DFT results

We ran PBE+U on Na2CoF6 (space group P42/mnm) and found that its largest atom-resolved magnetic moment is 0.88 μ_B, its spontaneous magnetization is 0.00 T and its magnetic energy difference ΔE = E_other − EFM (lowest-energy other order) is -1 meV per magnetic atom.